Calculated properties

monoclinic CuNd₃O₆ (space group C2/m) by r²SCAN (remark: 4f moments left out) => total spin moment per formula unit 0.00 μB
C15 Co₂La by r²SCAN+rVV10 (remark: another spin order may be lower) => total spin moment per formula unit 1.53 μB
cubic Ir₂FeHf (space group Fm3̄m) by r²SCAN => total spin moment per formula unit 4.53 μB
RuCoNi (space group C2/m) by PBEsol (remark: another spin order may be lower) => total spin moment per formula unit 1.27 μB
orthorhombic GaNi₂Sc₇ (space group Pmmn) by r²SCAN => total spin moment per formula unit 0.00 μB
triclinic NiSiP₂ (space group P1̄) by r²SCAN => total spin moment per formula unit 0.00 μB
tetragonal magnesium hexafluoroarsenate (Mg(AsF₆)₂) (space group P4̄m2) by HSE06+D3 => total spin moment per formula unit 0.00 μB
cubic RuZrSrBaO₆ (space group F4̄3m) by LAK (remark: another spin order may be lower) => total spin moment per formula unit 2.0 μB
monoclinic Cs₁₂Br₁₃ (space group P2/m) by r²SCAN+rVV10 => total spin moment per formula unit 0.00 μB
Rb2KPbF8 (space group P2/m) by r²SCAN => total spin moment per formula unit 1.00 μB
tetragonal Tl₃Os₄Zr₃Hf₃ (space group I4mm) by r²SCAN (remark: the magnetic order is undecided) => total spin moment per formula unit 0.04 μB
orthorhombic Fe₁₀ScSi₂ (space group Immm) by PBE => total spin moment per formula unit 20.01 μB
TmFePd6 (space group P4/mmm) by r²SCAN (remark: 4f moments left out) => total spin moment per formula unit 4.35 μB
tetragonal Al₂Co₃Ti (space group P4/mmm) by LDA => total spin moment per formula unit 0.27 μB
SrGaS3 (space group Pbca) by r²SCAN => total spin moment per formula unit 0.00 μB
tetragonal barium iodide (BaI₂) (space group P4₂/mnm) by r²SCAN => total spin moment per formula unit 0.00 μB
trigonal Ta₅Hf₂Ge₂C₆ (space group P3̄m1) by r²SCAN+rVV10 => total spin moment per formula unit 0.00 μB
orthorhombic Mn₂PAs (space group Pmn2₁) by r²SCAN (remark: another spin order may be lower) => total spin moment per formula unit 3.68 μB
rhombohedral MoLiCl₆ (space group R3̄) by vdW-DF (remark: another spin order may be lower) => total spin moment per formula unit 1.00 μB
cubic RhMnTi₂ (space group Fm3̄m) by r²SCAN => total spin moment per formula unit 0.00 μB
trigonal TiSi₂C₂Sn (space group P3m1) by rev-vdW-DF2 => total spin moment per formula unit 0.24 μB
SrLa12Sn2TcO24 (space group R3) by r²SCAN (remark: the magnetic order is undecided) => total spin moment per formula unit 3.00 μB
Na9Ir8O24 (space group P-1) by r²SCAN (remark: the magnetic order is undecided) => total spin moment per formula unit 5.04 μB
hexagonal silicon sesquioxide (Si₂O₃) (space group P6̄2c) by r²SCAN => total spin moment per formula unit 0.00 μB
orthorhombic BeCoB (space group Pna2₁) by r²SCAN => total spin moment per formula unit 0.00 μB
α-iron(III) fluoride by LDA (remark: not the ground state) => total spin moment per formula unit 5.00 μB
cubic Ga₆TcGd₂ (space group Fm3̄m) by r²SCAN => total spin moment per formula unit 1.41 μB
Co2S7 (space group P21/m) by r²SCAN+rVV10 => total spin moment per formula unit 0.00 μB
cubic Hg₈Se₇S (space group F4̄3m) by r²SCAN+rVV10 => total spin moment per formula unit 0.00 μB
orthorhombic Al₃Y₂Li₅Si₄ (space group Immm) by PBE => total spin moment per formula unit 0.00 μB
trigonal GaAuTe (space group P3̄m1) by r²SCAN => total spin moment per formula unit 0.00 μB
trigonal PdFe₂Sr₃O₉ (space group P3̄m1) by r²SCAN+U => total spin moment per formula unit 8.35 μB